DFT results

N4SmTb2Y (P2/m, monoclinic); r2SCAN shifted to the HSE06 gap (remark: 4f levels left out); calculated absorption edge offset above Eg: 0.19 eV; direct absorption edge (α = 10 μm⁻¹): 1.22 eV; absorption coefficient at 589 nm from direct transitions: 22 per μm; ideal solar cell efficiency η (thickness L = 0.5 μm, direct absorption): 24.0 %
AlAuS2 (P6_3/mmc, hexagonal); r2SCAN shifted to the HSE06 gap; calculated absorption edge offset above Eg: 0.47 eV; direct absorption edge (α = 10 μm⁻¹): 3.25 eV; absorption coefficient at 589 nm from direct transitions: 0.00 per μm; ideal solar cell efficiency η (thickness L = 0.5 μm, direct absorption): 4.7 %
AgBaFTe (P4/nmm, tetragonal); r2SCAN+rVV10 shifted to the HSE06 gap; calculated absorption edge offset above Eg: 0.05 eV; direct absorption edge (α = 10 μm⁻¹): 3.38 eV; absorption coefficient at 589 nm from direct transitions: 0.00 per μm; ideal solar cell efficiency η (thickness L = 0.5 μm, direct absorption): 10.6 %
AgF6Pu (R-3, rhombohedral); r2SCAN shifted to the HSE06 gap; calculated absorption edge offset above Eg: 0.47 eV; direct absorption edge (α = 10 μm⁻¹): 2.19 eV; absorption coefficient at 589 nm from direct transitions: 0.13 per μm; ideal solar cell efficiency η (thickness L = 0.5 μm, direct absorption): 15.5 %
TlI (Cmcm); r2SCAN+rVV10 shifted to the HSE06 gap; calculated absorption edge offset above Eg: 0.08 eV; direct absorption edge (α = 10 μm⁻¹): 3.30 eV; absorption coefficient at 589 nm from direct transitions: 0.00 per μm; ideal solar cell efficiency η (thickness L = 0.5 μm, direct absorption): 8.4 %
AsPSnZn (I2_12_12_1, orthorhombic); r2SCAN shifted to the HSE06 gap; calculated absorption edge offset above Eg: 0.07 eV; direct absorption edge (α = 10 μm⁻¹): 2.24 eV; absorption coefficient at 589 nm from direct transitions: 7.5 per μm; ideal solar cell efficiency η (thickness L = 0.5 μm, direct absorption): 30.2 %
Ag2Cs2S4U (C2/m, monoclinic); r2SCAN+rVV10 shifted to the HSE06 gap; calculated absorption edge offset above Eg: 0.27 eV; direct absorption edge (α = 10 μm⁻¹): 3.10 eV; absorption coefficient at 589 nm from direct transitions: 0.00 per μm; ideal solar cell efficiency η (thickness L = 0.5 μm, direct absorption): 11.5 %
IrLi7O6 (R3, rhombohedral); r2SCAN shifted to the HSE06 gap; calculated absorption edge offset above Eg: 0.05 eV; direct absorption edge (α = 10 μm⁻¹): 1.67 eV; absorption coefficient at 589 nm from direct transitions: 12 per μm; ideal solar cell efficiency η (thickness L = 0.5 μm, direct absorption): 25.4 %
C2CoN7Sr6 (P2_12_12, orthorhombic); r2SCAN shifted to the HSE06 gap; calculated absorption edge offset above Eg: 0.14 eV; direct absorption edge (α = 10 μm⁻¹): 2.74 eV; absorption coefficient at 589 nm from direct transitions: 0.00 per μm; ideal solar cell efficiency η (thickness L = 0.5 μm, direct absorption): 13.0 %
CuO8Pu2Zn (Cmmm, orthorhombic); r2SCAN shifted to the HSE06 gap; calculated absorption edge offset above Eg: 0.11 eV; direct absorption edge (α = 10 μm⁻¹): 2.62 eV; absorption coefficient at 589 nm from direct transitions: 0.00 per μm; ideal solar cell efficiency η (thickness L = 0.5 μm, direct absorption): 15.1 %
AsLaS3 (P2_1/m, monoclinic); r2SCAN shifted to the HSE06 gap; calculated absorption edge offset above Eg: 0.44 eV; direct absorption edge (α = 10 μm⁻¹): 3.04 eV; absorption coefficient at 589 nm from direct transitions: 0.00 per μm; ideal solar cell efficiency η (thickness L = 0.5 μm, direct absorption): 7.2 %
Fr2VSe2S (C2/m); r2SCAN+rVV10 shifted to the HSE06 gap; calculated absorption edge offset above Eg: 0.11 eV; direct absorption edge (α = 10 μm⁻¹): 3.22 eV; absorption coefficient at 589 nm from direct transitions: 0.00 per μm; ideal solar cell efficiency η (thickness L = 0.5 μm, direct absorption): 11.4 %
BaMnSe3Sr (Pnma, orthorhombic); r2SCAN+rVV10 shifted to the HSE06 gap; calculated absorption edge offset above Eg: 0.38 eV; direct absorption edge (α = 10 μm⁻¹): 3.47 eV; absorption coefficient at 589 nm from direct transitions: 0.00 per μm; ideal solar cell efficiency η (thickness L = 0.5 μm, direct absorption): 4.0 %
Ni3Ti2Te3O16 (Cm); r2SCAN+U shifted to the HSE06 gap; calculated absorption edge offset above Eg: 1.10 eV; direct absorption edge (α = 10 μm⁻¹): 4.62 eV; absorption coefficient at 589 nm from direct transitions: 0.0065 per μm; ideal solar cell efficiency η (thickness L = 0.5 μm, direct absorption): 5.2 %
BaRuCl6 (C2/c); r2SCAN+rVV10 shifted to the HSE06 gap; calculated absorption edge offset above Eg: 0.06 eV; direct absorption edge (α = 10 μm⁻¹): 2.89 eV; absorption coefficient at 589 nm from direct transitions: 2.7 per μm; ideal solar cell efficiency η (thickness L = 0.5 μm, direct absorption): 15.0 %